Calculated properties

RuGe₂ (I4/mcm, tetragonal) | r²SCAN | formation energy -0.08 eV per atom
Os₃As₂ (P3̄m1, trigonal) | rMS-RPBEl | formation energy 0.50 eV per atom
IrPTe (Pbca) | r²SCAN | formation energy -0.55 eV per atom
AuInGa₄Se₈ (P4̄2m, tetragonal) | PET-OMAD-S (machine-learned potential) | formation energy -0.48 eV per atom